DFT results

a rhombohedral Ba3As2O8 (01-12)/cubic Ge (110) stack was studied in r2SCAN+rVV10, where its work per unit area to separate the interface into two free surfaces equals 0.742 J m⁻², its shortest interatomic distance across the interface equals 2.05 angstrom and its interface dipole equals -2.10 eV. a cubic VRh3 (111)/orthorhombic CoB (001) stack was studied in r2SCAN+rVV10, where its work per unit area to separate the interface into two free surfaces equals 4.55 J m⁻², its shortest interatomic distance across the interface equals 2.06 angstrom and its work function of the film minus that of the substrate equals 0.39 eV. Within r2SCAN+rVV10, Pnma TiSi(210) on Fm-3m PbSe(100) (remark: this method failed a lab check: work of separation) is found to have a work per unit area to separate the interface into two free surfaces of 0.926 J m⁻². a hexagonal ZrB2 (10-11)/trigonal La2O3 (01-11) stack was studied in r2SCAN+rVV10 (remark: this method failed a lab check: work of separation), where its work per unit area to separate the interface into two free surfaces equals 1.42 J m⁻². a Ni (111)/SiC (110) (zinc blende type) stack was studied in r2SCAN+rVV10 (remark: this method failed its lab check), where its reversible work per unit area to separate the interface into two free surfaces equals 3.71 J m⁻², its effective work of adhesion min(W_sep, 2γ_metal) equals 3.71 J m⁻² and its contact angle θ equals 60 degrees. As measured, Ni on SiC has a work of adhesion of 2.033 J/m² (ceramic, 1773 K, liquid metal with 33.3 at% Si, reaction-bonded SiC, sessile drop contact angle). Within r2SCAN+rVV10, a trigonal Ta2C (0001)/cubic SrF2 (111) stack (remark: this method failed a lab check: work of separation) is found to have a work per unit area to separate the interface into two free surfaces of 0.74 J m⁻². Within r2SCAN+rVV10, a rhombohedral Bi3Se4 (0001)/trigonal Ba3MgNb2O9 (0001) stack (remark: this method failed a lab check: work of separation) is found to have a work per unit area to separate the interface into two free surfaces of 0.40 J m⁻². Within r2SCAN+rVV10, a cubic YPt2 (110)/rhombohedral CaCN2 (01-12) stack (remark: this method failed a lab check: work of separation) is found to have a work per unit area to separate the interface into two free surfaces of 1.21 J m⁻². a cubic CsH (100)/cubic BAs (110) stack was studied in r2SCAN+rVV10, where its work per unit area to separate the interface into two free surfaces equals 0.23 J m⁻², its shortest interatomic distance across the interface equals 3.71 angstrom and its interface dipole equals -1.31 eV. P42/mmc PtS(112) on Cmcm Ta3N5(001) was studied in r2SCAN+rVV10, where its work per unit area to separate the interface into two free surfaces equals 1.51 J m⁻², its shortest interatomic distance across the interface equals 2.12 angstrom and its interface dipole equals 1.29 eV. a cubic SiC2N4 (100)/tetragonal ZrGeO4 (001) stack was studied in r2SCAN+rVV10, where its work per unit area to separate the interface into two free surfaces equals 1.13 J m⁻², its shortest interatomic distance across the interface equals 1.68 angstrom and its interface dipole equals 1.13 eV. a cubic LaZn (110)/cubic La2Hf2O7 (110) stack was studied in r2SCAN+rVV10 (remark: this method failed a lab check: work of separation), where its work per unit area to separate the interface into two free surfaces equals 1.12 J m⁻². a hexagonal WS2 (0001)/rhombohedral SrNiF6 (11-20) stack was studied in r2SCAN+rVV10, where its work per unit area to separate the interface into two free surfaces equals 0.37 J m⁻², its shortest interatomic distance across the interface equals 2.83 angstrom and its interface dipole equals -2.17 eV. Within r2SCAN+rVV10, a cubic TmAu (111)/hexagonal Zr (0001) stack is found to have a work per unit area to separate the interface into two free surfaces of 2.78 J m⁻², a shortest interatomic distance across the interface of 2.77 angstrom and a work function of the film minus that of the substrate of -0.65 eV. a cubic TiN (100)/hexagonal WSe2 (0001) stack was studied in r2SCAN+rVV10 (remark: this method failed a lab check: work of separation), where its work per unit area to separate the interface into two free surfaces equals 0.70 J m⁻². a Re (0001)/scheelite-structured SrMoO4 (112) stack was studied in r2SCAN+rVV10 (remark: this method failed a lab check: a work of adhesion's change between two substrates), where its reversible work per unit area to separate the interface into two free surfaces equals 1.01 J m⁻², its effective work of adhesion min(W_sep, 2γ_metal) equals 1.01 J m⁻² and its contact angle θ equals 133 degrees.